Simulation summary

* orthorhombic La3Ni2In7 (space group Cmmm, orthorhombic): DFT (r2SCAN) G-modulus 31.0 GPa, Young's modulus 80.7 GPa, ν 0.30, crystallographic density Dx 7.43 g/cm^3, K 68.3 GPa, universal anisotropy index A^U 0.45